r2SCAN meta-GGA gives Ca3Al3SbSi2O14 (P321) a NLO coefficient d_powder of 0.65 pm/V, a maximum second-order NLO coefficient d for co-polarized fundamental and SH waves of 0.93 pm/V and a nonlinear optical Miller delta δM of 0.086 pm/V.
r2SCAN meta-GGA gives LiInP2O7 (P21) a NLO coefficient d_powder of 0.17 pm/V, a maximum second-order NLO coefficient d for co-polarized fundamental and SH waves of 0.23 pm/V and a nonlinear optical Miller delta δM of 0.041 pm/V.